Task: estimate the r²SCAN result for the ScAs/ZnO(000-1) metal-semiconductor junction.
Answer: areal energy density of the interface -2.48 J/m2

Task: estimate the r²SCAN result for the MgAg/AlGaN2(000-1) metal-semiconductor junction.
Answer: areal energy density of the interface 1.35 J/m2

Task: estimate the r²SCAN result for the Nb3Au/BP(001) metal-semiconductor junction.
Answer: areal energy density of the interface 1.14 J/m2

Q: What does r²SCAN give for the ZrRuSi/GaSb(001) metal-semiconductor junction?
A: The areal energy density of the interface is 1.10 J/m2.

Q: What does r²SCAN give for the TiGe2/Ga2AsP(001) metal-semiconductor junction?
A: The areal energy density of the interface is 0.91 J/m2.

Q: What does r²SCAN give for the ZrSi2/c-BN(110) metal-semiconductor junction?
A: The areal energy density of the interface is 2.61 J/m2.

Task: estimate the r²SCAN result for the NbPtSi/AlGaN2(000-1) metal-semiconductor junction.
Answer: areal energy density of the interface 2.38 J/m2

Q: What does r²SCAN give for the Pd3B/AlN(000-1) metal-semiconductor junction?
A: The areal energy density of the interface is 1.81 J/m2.

Q: What does r²SCAN give for RhGe on ZnS(001)?
A: The areal energy density of the interface is 1.33 J/m2.

Q: What does r²SCAN give for the NbAl3/diamond(111) metal-semiconductor junction?
A: The areal energy density of the interface is 3.35 J/m2.

Task: estimate the r²SCAN result for Mg on InP(001).
Answer: areal energy density of the interface -0.36 J/m2

Task: estimate the r²SCAN result for the La2Ni3/3C-SiC(110) metal-semiconductor junction.
Answer: areal energy density of the interface 1.36 J/m2